Computed values

Calculations on MnP-type nickel monosilicide with PET-OMATPES (a learned potential that was trained on r²SCAN), at its own relaxed structure and not DFT's yield a conventional cell volume (8 atoms) of 95.12 Å³.

Calculations on D022-TiNi3 with MEAM (force field) yield a unit cell volume (8 atoms) of 95.96 Å³.

With SOGGA11, we obtain for ordered Cd0.5Hg0.5Se (P3m1, no. 156) a cell volume V (8 atoms) of 257.7 Å³ and a volume per atom of 32.21 Å³.

Calculations on BiPb2NbO6 (Amm2) with PBEsol yield a conventional cell volume (20 atoms) of 335.5 Å³.

Calculations on GeSc4Te7 (P-3m1, no. 164) with r²SCAN+rVV10 yield a unit cell volume of 353.5 Å³ and a number of formula units Z of 1.

With LDA, we obtain for Ga2PAs (Cm, no. 8) a cell volume of 338.4 Å³, a number of formula units Z of 4 and a volume per atom of 21.15 Å³.

Calculations on ScCu2GaO4 (P-3m1, no. 164) with r²SCAN+D3(BJ)-ATM yield a unit cell volume of 93.75 Å³, a number of atoms in the cell of 8 and a volume per atom of 11.72 Å³.

With HSE06+D3(BJ), we obtain for Sn2PtS4Se2 (P3m1) a unit-cell volume (9 atoms) of 189.9 Å³.

Calculations on AgCu4(PO4)3 (C2/c, no. 15) with r²SCAN+U yield a volume of the unit cell (80 atoms) of 902.4 Å³ and a volume per atom of 11.28 Å³.

With HSE06, we obtain for zinc aluminum telluride (Pc, no. 7) a conventional cell volume (Z = 2) of 437.6 Å³.

Calculations on cadmium(II) selenide (Fm-3m, no. 225) with PBEsol yield a cell volume of 177.6 Å³, a number of formula units Z of 4 and a volume per atom of 22.19 Å³.

Calculations on Sc3C2 (R-3c, no. 167) with PET-OMAD-S (machine-learned potential) yield a unit cell volume (hexagonal axes) of 446.9 Å³ and a number of atoms in the cell of 30.

Calculations on ordered Co5Si0.5Ge0.5 (C2/m, no. 12) with MACE-MPA-0 (machine-learned potential) yield a volume of the unit cell (24 atoms) of 263.9 Å³.

With r2SCAN, we obtain for BeHg4Se5 (I-4) a unit cell volume (20 atoms) of 528.4 Å³.

With r2SCAN, we obtain for ScPtSi (P-62m) a volume of the unit cell (9 atoms) of 145.8 Å³ and a volume per atom of 16.20 Å³.

With HSE06+D3, we obtain for discandium trisulfide (R-3m, no. 166) a unit cell volume (hexagonal axes) of 338.4 Å³ and a number of formula units Z of 3.

With PBEsol, we obtain for V2Cr3 (I4/mmm, no. 139) a cell volume V of 117.4 Å³ and a number of formula units Z of 2.

Calculations on BaLaScTiO6 (R3, no. 146) with r2SCAN yield a unit cell volume (hexagonal axes) of 392.1 Å³ and a number of formula units Z of 3.

With PET-OMat-S (machine-learned potential), we obtain for Pd5AgSi (P4/mmm) a volume of the unit cell (Z = 1) of 110.6 Å³ and a volume per atom of 15.81 Å³.

With r2SCAN, we obtain for LiHfW3S8 (P63/mmc) a volume of the conventional unit cell (26 atoms) of 484.9 Å³ and a volume per atom of 18.65 Å³.

Calculations on HfNiSb (F-43m, no. 216) with r2SCAN yield a volume of the unit cell (Z = 4) of 224.2 Å³.

With PBEsol, we obtain for A15 trivanadium silicide (Pm-3n, no. 223) a unit-cell volume of 100.5 Å³ and a number of atoms in the cell of 8.

Calculations on V4CrRh (P2/m, no. 10) with PET-OMat-S (machine-learned potential) yield a volume of the unit cell of 78.85 Å³ and a number of formula units Z of 1.

Calculations on Bi3AuSe2 (P-3m1, no. 164) with r2SCAN yield a unit-cell volume of 170.6 Å³ and a number of formula units Z of 1.

Calculations on Ti2TaMo5 (I4/mmm) with MACE-MPA-0 (machine-learned potential) yield a conventional cell volume (16 atoms) of 258.1 Å³.

With PBEsol, we obtain for Nb2CoSb (P2_1/m, no. 11) a conventional cell volume of 136.7 Å³ and a number of formula units Z of 2.

Calculations on C8H12S4 (P-1, no. 2) with r²SCAN+D3(BJ) yield a volume of the conventional unit cell of 263.3 Å³ and a number of formula units Z of 1.

With LDA, we obtain for Mg4GaSb (R-3m, no. 166) a conventional cell volume (hexagonal axes) of 428.0 Å³ and a number of atoms in the cell of 18.

With LDA, we obtain for AlMo3 (Fm-3m, no. 225) a unit cell volume (Z = 4) of 235.7 Å³.

Calculations on Cu3WSe5 (P312, no. 149) with r²SCAN+rVV10 yield a volume of the conventional unit cell (36 atoms) of 740.5 Å³.

With r2SCAN, we obtain for RbAuF6 (R-3, no. 148) a unit-cell volume (hexagonal axes, Z = 3) of 375.3 Å³.

With PBEsol+SOC, we obtain for Ba2Cd (I4/mmm, no. 139) a unit cell volume (6 atoms) of 261.7 Å³ and a volume per atom of 43.62 Å³.